Computed values

Calculations on monoclinic TiSeS4 (P2/m) (-2.4% biaxial strain in the (100) plane) with r²SCAN0 yield a computed smallest direct gap of 1.779 eV and a median energy of the optical transitions of 3.956 eV.

With MS-PBEl, we obtain for rhombohedral MgHg2Zn2Te5 (R3m) a computed smallest direct gap of 0.284 eV.